DFT results

Task: estimate the r²SCAN result for HfMg₆O₈ [Fm3̄m, No. 225].
Answer: separation between the STH level and the top of the valence band 1.40 eV and stabilisation energy of the self-trapped hole relative to the delocalised hole 0.551 eV

Q: What does PBEsol give for a neutral missing Sn atom (site 3 of 3) in Sn₃Ge₁₃ [Cm, No. 8] (Sn-rich limit, 48-atom supercell) (remark: doubtful: a label or description may not fit the structure that was computed)?
A: The formation enthalpy is 1.16 eV.

Q: What does r²SCAN give for the 121Sb Mössbauer spectrum of GaTi₁₀Sb₅ [I422, No. 97]?
A: The mean IS (vs. InSb) is 2.30 mm/s.

Task: estimate the r2SCAN+rVV10 result for CaZrBi [P4/nmm].
Answer: hyperbolic spectral bandwidth Δ(ħω) 0.25 eV and mean interband ε″ (800–2500 nm) 10

Task: estimate the r²SCAN result for ZnMnNiY [R3m, No. 160].
Answer: frequency of the lowest Γ-point optical mode (negative values denote imaginary frequencies) 96.51 cm⁻¹

Task: estimate the r2SCAN+rVV10 with HSE06 band edges result for the 2D heterostructure TiNBr/Mo₀.₂₅W₀.₇₅Te₂ (remark: unreliable, as it has next to no gap).
Answer: conduction-band edge of the top layer above that of the bottom layer -0.940 eV

Q: What does r²SCAN give for Y₆Sr₂BaO₁₂ [P6̄, No. 174] (600 K)?
A: The median free path ℓ of the phonons that carry heat is 3.1 nm, the v_median of heat-carrying phonons is 2.7 km s⁻¹ and the median relaxation time of heat-carrying phonons is 1.4 ps.

Task: estimate the r2SCAN+rVV10 result for the orthorhombic Si₂N₂O(110)/rhombohedral ScBO₃(101̄1) interface.
Answer: ideal work of separation 2.06 J/m², shortest film–substrate distance 1.61 angstrom and interfacial dipole energy 0.99 eV

Task: estimate the r²SCAN result for Ga₂Mg₅Sr [Immm, No. 71].
Answer: incompressibility 41 GPa

Q: What does r2SCAN+U give for Ga₂CoO₅ [R3̄m, No. 166]?
A: The largest site-resolved magnetic moment is 1.17 μ_B, the spontaneous magnetization is 0.00 T and the ferromagnetic stabilization energy relative to the lowest competing magnetic order is -6 meV per magnetic atom.

Task: estimate the r²SCAN result for Mg2ZnSb2 [P3m1].
Answer: stiffness coefficient c11 92.3 GPa, stiffness coefficient c12 37.3 GPa, stiffness coefficient c13 24.1 GPa, stiffness coefficient c33 87.8 GPa, stiffness coefficient c44 13.2 GPa and stiffness coefficient c14 -4.4 GPa

Task: estimate the HSE06 result for AuGeP [R3m, No. 160].
Answer: computed smallest direct gap 1.85 eV

Task: estimate the HSE06 result for BiTeSe [C2/m, No. 12].
Answer: computed E_gap 0.68 eV

Q: What does r²SCAN give for the (001) surface of PtLa₂CaO₆ [P2₁/c, No. 14] (outermost layer half a plane of La, subsurface O)?
A: The vertical relaxation of surface lanthanum (negative towards the centre of the slab) is -0.37 angstrom.

Q: What does HSE06+D3(BJ) give for InYS₃ [Cmc2₁, No. 36] (fixed ScInS₃ cell)?
A: The computed E_gap is 2.72 eV.

Q: What does r²SCAN give for AuCu₂Pd₆ [Fmmm, No. 69]?
A: The bare conduction-electron plasma energy E_p is 5.92 eV, the lowest of the three principal unscreened plasma energies is 5.70 eV, the LSPR quality factor −ε′/ε″ (λ = 633 nm) is 0.72, the solar absorptivity of the opaque material is 29 %, the fraction of daylight transmitted by a 10-nm-thick film is 26 % and the hyperbolic spectral bandwidth Δ(ħω) is 0.00 eV.

Task: estimate the r²SCAN result for Al₃ScN₄ [P4̄3m, No. 215].
Answer: incompressibility 191 GPa

Task: estimate the r²SCAN result for BiNaF₆ [R3̄, No. 148].
Answer: average Bader charge of Na 0.92 e, average Bader charge of Bi 3.04 e and average Bader charge of F -0.66 e

Task: estimate the r2SCAN+rVV10 result for the (001) surface of AgSn2Sb3 [Cc] (ending in Ag over 2 Sn).
Answer: work function φ 4.12 eV

Q: What does r2SCAN+U give for SrCo3(P2O7)2 [P21/c] (at 300 K)?
A: The cubic anharmonic force as a percentage of the harmonic force at classical thermal displacements is 13, the four-phonon percentage of the total scattering rate of heat-carrying phonons is 6 and the Wigner coherence term as a percentage of total κ_L is 16.

Q: What does r²SCAN give for Hf2ZrPd4Si4 [Immm]?
A: The Hf 5d PDOS per atom integrated over occupied states is 3.0, the normalized first moment of the occupied Hf 5d projected density of states about E_F is -3.07 eV, the Zr 4d PDOS per atom integrated over occupied states is 3.1, the normalized first moment of the occupied Zr 4d projected density of states about E_F is -2.28 eV, the Pd 4d PDOS per atom integrated over occupied states is 9.2 and the normalized first moment of the occupied Pd 4d projected density of states about E_F is -4.41 eV.

Task: estimate the r2SCAN+rVV10 result for Cs₄AsF [C2/c, No. 15].
Answer: computed smallest direct gap 0.13 eV

Task: estimate the r²SCAN result for Ga₃RuLa [Pm3̄m, No. 221].
Answer: absorption cross section per unit volume of a small sphere in water from 400 to 700 nm 14 μm²/μm³ and absorption cross section per unit volume of a small sphere in water from 700 to 1350 nm 4.9 μm²/μm³

Q: What does HSE06 give for CrZnY₂O₆ [P1̄, No. 2]?
A: The computed E_gap is 2.26 eV.

Q: What does r2SCAN with HSE06 band edges give for a substitutional Ba dopant in Si-I?
A: The emission linewidth at 300 K for electron capture by the +1 charge state is 0.20 eV.

Task: estimate the r2SCAN with HSE06 band edges result for a Ca self-interstitial in Lu₂CaO₄ [Pnma, No. 62] (growth conditions giving the lowest defect formation energy) (remark: further charges may be stable).
Answer: E_form at the VBM (q = +2) -2.84 eV

Task: estimate the r2SCAN+rVV10 result for the tetragonal WSi₂(001)/cubic VFeSb(110) interface.
Answer: shortest film–substrate distance 2.21 angstrom and interfacial dipole energy 0.70 eV

Task: estimate the HSE06 result for CsFeSiO4 [F-43m].
Answer: computed smallest direct gap 4.57 eV

Q: What does LDA give for WNa₃O₃F₃ [R3, No. 146] (uniaxial [0001] strain of +2.4%, laterally clamped)?
A: The strain energy per atom is 1.251 meV/atom and the uniaxial stress (tension positive) is 1.780 GPa.

Q: What does r2SCAN+rVV10 give for amorphous Zn76Mg24 oxide (remark: a learned potential made the glass)?
A: The density (d) is 4.883 g cm⁻³, the Young's modulus of elasticity is 92.514 GPa, the avg. CN of cations is 4.107, the mean bond length ⟨d⟩ is 1.983 angstrom and the ΔE_form is -1.825 eV/atom.

Task: estimate the r2SCAN shifted to the HSE06 gap result for ZnNa₂S₂ [P2₁/c, No. 14].
Answer: refractive index n (λ → ∞) 2.04, ε_∞ 4.16, real part of the complex refractive index at 589 nm 2.12, long-wavelength birefringence 0.047, optical birefringence at 589 nm 0.053 and Abbe number 17

Q: What does r²SCAN give for In₅Pt₂Zr₄ [P2/m, No. 10]?
A: The imaginary part of the dielectric constant due to interband transitions at 0.5 eV is 63, the imaginary part of the dielectric constant due to interband transitions at 0.75 eV is 44, the imaginary part of the dielectric constant due to interband transitions at 1 eV is 33, the imaginary part of the dielectric constant due to interband transitions at 1.25 eV is 28, the imaginary part of the dielectric constant due to interband transitions at 1.5 eV is 30 and the imaginary part of the dielectric constant due to interband transitions at 2 eV is 24.